* cubic PtCuSi in F-43m: r²SCAN DOS at the Fermi level 0.40 per eV per atom
* C14 GdRu2: r²SCAN DOS at the Fermi level 0.97 per eV per atom
* hexagonal CaScIn in P6_3/mmc: r²SCAN DOS at the Fermi level 0.16 per eV per atom
* cubic LaMgZnAl in F-43m: r²SCAN DOS at the Fermi level 0.30 per eV per atom